Within DFT (r2SCAN), rhombohedral PbNb2O6 in R3m is found to have a unit-cell volume (hexagonal axes, 81 atoms) of 1115 Å³.

marcasite-type RuTe2 in Pnnm was studied in DFT (PBE), where its unit-cell volume (Z = 2) equals 144.6 Å³ and its volume per atom equals 24.10 Å³.

Within DFT (PBE), BaCdPF in P4/nmm is found to have a unit-cell volume (Z = 2) of 183.1 Å³.

Within hybrid DFT (HSE06), MgWO4 in P-43m is found to have a unit-cell volume (6 atoms) of 81.06 Å³.

Sr2TiSnO6 in Fm-3m was studied in DFT (PBE), where its unit-cell volume equals 520.6 Å³ and its number of atoms in the cell equals 40.

InSbPAs in Pmm2 was studied in DFT (PBEsol), where its unit-cell volume (4 atoms) equals 89.47 Å³.

Ca3MgMo4O16 in C2 was studied in DFT (r2SCAN), where its unit-cell volume equals 591.9 Å³ and its number of atoms in the cell equals 48.

MgTi4InN2 in P-6m2 was studied in DFT (PBEsol), where its unit-cell volume equals 113.8 Å³ and its number of atoms in the cell equals 8.

LiSc2Te3 in Immm was studied in r2SCAN+rVV10, where its unit-cell volume equals 302.4 Å³ and its number of atoms in the cell equals 12.

Within PET-OMat-S (machine-learned potential), NbWGe2Si2 in Amm2 is found to have a unit-cell volume (12 atoms) of 181.1 Å³.

FeNb2S6 in C2/m was studied in r2SCAN+rVV10, where its unit-cell volume (18 atoms) equals 346.1 Å³.

Mg8Ir2Pd in Immm was studied in DFT (r2SCAN), where its unit-cell volume equals 391.8 Å³ and its number of atoms in the cell equals 22.

Within RPBE, ZrTiO4 in Pmc2_1 is found to have a unit-cell volume of 231.0 Å³, a number of atoms in the cell of 12 and a volume per atom of 19.25 Å³.

Within DFT (PBEsol), Rb2Ba2Sr2W2O11 in P1 is found to have a unit-cell volume (19 atoms) of 304.4 Å³.

Within DFT (PBEsol), Ga5AlP2Sb4 in C2 is found to have a unit-cell volume of 611.2 Å³ and a number of atoms in the cell of 24.

Within DFT (r2SCAN), Ba2BiNbO6 in C2/m is found to have a unit-cell volume (Z = 2) of 315.4 Å³ and a volume per atom of 15.77 Å³.

Ti6CuAg2 in I4/mmm was studied in DFT (r2SCAN), where its unit-cell volume equals 296.5 Å³, its number of formula units Z equals 2 and its volume per atom equals 16.47 Å³.

Tl8SeI3Cl3 in R-3m was studied in r2SCAN+rVV10, where its unit-cell volume (hexagonal axes, 45 atoms) equals 1728 Å³.

Within r2SCAN+rVV10, Fe3Te in P4/nmm is found to have a unit-cell volume of 142.3 Å³ and a number of atoms in the cell of 8.

Within DFT (r2SCAN), In2Al3As5 in R3m is found to have a unit-cell volume (hexagonal axes) of 750.3 Å³, a number of formula units Z of 3 and a volume per atom of 25.01 Å³.

Within PET-MAD-S 1.6 (machine-learned potential), Mg3Lu3Ir2Au in P-62m is found to have a unit-cell volume (Z = 1) of 178.7 Å³.

Within DFT (r2SCAN), ScP2 in P6/mmm is found to have a unit-cell volume (3 atoms) of 49.98 Å³.

C12H9F3N2Si in P-1 was studied in r2SCAN+rVV10, where its unit-cell volume (54 atoms) equals 537.3 Å³.

Within DFT (r2SCAN), Pt3Ga2Si4 in P4/mbm is found to have a unit-cell volume (18 atoms) of 287.5 Å³ and a volume per atom of 15.97 Å³.

Within SevenNet-0 (machine-learned potential), HgCdZn2TeSe3 in Pm is found to have a unit-cell volume of 453.3 Å³ and a number of atoms in the cell of 16.

Rh4Pt2In2B in I4/mmm was studied in DFT (r2SCAN), where its unit-cell volume equals 263.5 Å³ and its number of atoms in the cell equals 18.

WB4 in P63/mmc was studied in DFT (PBEsol), where its unit-cell volume equals 81.72 Å³ and its number of atoms in the cell equals 10.

Pb3Cr2(PO4)4 in P2_1/c was studied in r2SCAN+U, where its unit-cell volume (50 atoms) equals 671.0 Å³.

Within DFT (r2SCAN), Nb3Sn in Pm-3m is found to have a unit-cell volume of 74.71 Å³, a number of formula units Z of 1 and a volume per atom of 18.68 Å³.

Within PET-OMat-S+D3(BJ) (machine-learned potential), Cd4S2SeTe in Amm2 is found to have a unit-cell volume of 452.8 Å³ and a number of formula units Z of 2.

Within DFT (r2SCAN), Al7O3(PO4)5 in P1 is found to have a unit-cell volume of 520.4 Å³ and a number of atoms in the cell of 35.

Ba2Y2Pd3Pt in Pmm2 was studied in DFT (r2SCAN), where its unit-cell volume (Z = 1) equals 214.6 Å³ and its volume per atom equals 26.83 Å³.